Calculated properties

Zr₄CN₃ [R3̄m], at 3 gigapascals
functional: DFT (r2SCAN)
remark: without LO-TO splitting
highest Γ-point phonon frequency: 603 cm^-1

CuCNO [P6₃mc]
functional: DFT (PBEsol)
remark: without LO-TO splitting
highest Γ-point phonon frequency: 2394 cm^-1

Y₂MgCu₁₆ [R3m]
functional: DFT (r2SCAN)
ΔE_f: -0.13 eV per atom

SrZrO3 [Pnma]
functional: an independent-particle absorption spectrum (r²SCAN, shifted to HSE06's gap)
calculated blueshift of the optical absorption onset from the electronic band gap: 0.18 eV
refractive-index anisotropy at 589 nm: 0.010
real refractive index (589 nm): 2.02

Ti₂RhPd₅ [Pbam]
functional: DFT (r2SCAN)
intraband plasma frequency: 3.34 eV
√⟨v_F²⟩: 3.68 ×10⁵ m/s
ρ·λ: 19.0 ×10⁻¹⁶ Ω m²
minimum plasma energy ħω_p: 3.15 eV
Drude plasma energy (maximum over directions): 3.51 eV
resistivity scaling figure of merit ρλ for the best axis: 17.7 ×10⁻¹⁶ Ω m²

Ga₃Al [P4₂/mnm]
functional: r²SCAN, for the best-conducting or the mean polarisation
lowest plasmon energy for the most conductive or the average polarisation: 13.54 eV

a-Hf₀.₅Al₀.₃₉Si₀.₁₁O₁.₄₇₅N₀.₂₂
functional: r²SCAN+rVV10
remark: a learned potential made the glass; this method failed its lab check; its conductivities tend to be low
harmonic (Allen-Feldman) thermal conductivity at 600 K: 0.998 W/m·K

Co4GaAl3 [Pmmm]
functional: DFT (r2SCAN)
relative change in magnetic moment per unit volumetric strain, (dM/M)/(dV/V): 4.56
inverse volume compressibility: 175 GPa

W₃MoS₂Se₆ [P3m1], -0.75% biaxial strain parallel to (0001)
functional: r²SCAN+D3(BJ)
lowest zone-center optical phonon frequency (negative if imaginary): 16.80 cm^-1

Hf2RuGa3 [P63/mmc]
functional: DFT (r2SCAN)
reflectivity (450 nm): 48 %
reflectivity (550 nm): 49 %
reflectivity (633 nm): 56 %
reflectivity (650 nm): 56 %

perovskite DyMnO₃, evaluated at temperature T = 600 K
functional: r²SCAN+U
lattice contribution to the thermal conductivity: 3.0 W/m·K
isotopically pure lattice thermal conductivity: 3.0 W/m·K
lattice thermal conductivity including grain-boundary scattering (100 nm grains): 2.6 W/m·K
lattice thermal diffusivity α_L: 0.88 mm²/s
isochoric volumetric heat capacity: 3.43 MJ/(m³ K)
heat-capacity-weighted anharmonic phonon linewidth as a percentage of frequency: 4.2

Zn₂Fe₃CrO₈ [R3̄m], evaluated at temperature T = 300 K
functional: r²SCAN+U
κ_L along a: 22 W/m·K
lattice thermal conductivity κ_l in the b direction: 22 W/m·K
c-axis lattice thermal conductivity: 23 W/m·K

GdTa₆Cl₁₈ [R3̄], 155Gd nuclear gamma resonance (NGR) spectrum
functional: r²SCAN+rVV10
Gd IS (vs. SmPd₃ source): 0.54 mm/s
electric quadrupole interaction parameter eQV_zz for gadolinium: -0.83 mm/s
electric field gradient V_zz at Gd: -1.88 ×10²¹ V/m²
(V_xx − V_yy)/V_zz at the Gd site: 0.00

Ca₃Y₄S₈ [C2/m]
functional: DFT (r2SCAN)
imaginary part of the dielectric constant due to interband transitions at 3 eV: 0.18
imaginary part of the dielectric constant due to interband transitions at 5 eV: 3.9

stannite-type Cu₂ZnGeTe₄
functional: HSE06 with spin–orbit coupling
undoped a-axis Seebeck coefficient at 300 K: -121 uV/K
undoped a-axis Seebeck coefficient at 600 K: -88 uV/K
undoped a-axis Seebeck coefficient at 900 K: -68 uV/K
intrinsic c-axis thermopower at 300 K: -68 uV/K
intrinsic c-axis thermopower at 600 K: -25 uV/K
intrinsic c-axis thermopower at 900 K: 2 uV/K

Mg₃ZnO₄ [Cm], H in an interstitial position (Hᵢ)
functional: r²SCAN with HSE06 band edges
number of unpaired electrons in the +1 charge state: 0.00
number of unpaired electrons in the 0 charge state: 1
number of unpaired electrons in the -1 charge state: 0.00

Hg₃AsS₄Cl [P6₃mc], p-type transport
functional: r²SCAN with spin–orbit coupling
S (600 K, doping 1e+18 cm⁻³): 711 uV/K
S (600 K, doping 1e+19 cm⁻³): 512 uV/K
S (600 K, doping 1e+20 cm⁻³): 313 uV/K
S (600 K, doping 1e+21 cm⁻³): 110 uV/K

MgSnPAs [Cc], (010) surface, 4.2 Å film
functional: SevenNet-0+D3(BJ) (machine-learned potential)
γ_surf: 0.66 J/m^2

K₃Zn₂F₉ [P3̄m1]
functional: DFT (r2SCAN)
3d-projected local density of states at the Fermi level per eV per zinc atom: 0.41
2p-projected local density of states at the Fermi level per eV per fluorine atom: 0.45

In₂GaAlTe₄ [C2]
functional: r²SCAN+rVV10
remark: elastically unstable
elastic stiffness constant C44: -20.8 GPa
elastic stiffness constant C55: 8.8 GPa
elastic stiffness constant C66: 22.4 GPa
elastic stiffness constant C15: 0.7 GPa
elastic stiffness constant C25: 0.6 GPa
elastic stiffness constant C35: 1.5 GPa

Sr₆ZrO₈ [Fm3̄m]
functional: DFT (r2SCAN)
frequency ω of the strongest infrared-active mode: 210 cm^-1
integrated molar absorption coefficient of the strongest IR band: 3547 km/mol
total infrared intensity: 10239 km/mol
highest polar LO phonon frequency: 527 cm^-1

Y4Ir2Ga [R-3m]
functional: DFT (r2SCAN)
real dielectric function ε_1(633 nm): 0.33
dielectric loss factor ε″ at 633 nm wavelength: 11

Cs₂CuRuCl₆ [P3̄m1], 99Ru nuclear gamma resonance (NGR) spectrum
functional: r²SCAN+rVV10
Ru Mössbauer isomer shift with respect to ruthenium metal: -0.72 mm/s
electric quadrupole interaction parameter eQV_zz for ruthenium: 1.18 mm/s
electric field gradient V_zz at Ru: 15.2 ×10²¹ V/m²
(V_xx − V_yy)/V_zz at the Ru site: 0.00

La5InSe4 [I4/m]
functional: DFT (r2SCAN)
unit-cell parameter a: 9.834 angstrom
unit-cell edge length c: 6.194 angstrom
theoretical density: 6.238 g/cc
⟨d_NN⟩: 3.075 angstrom
minimum first-shell distance around La: 3.070 angstrom
longest La–X distance (X = first-shell neighbor): 3.167 angstrom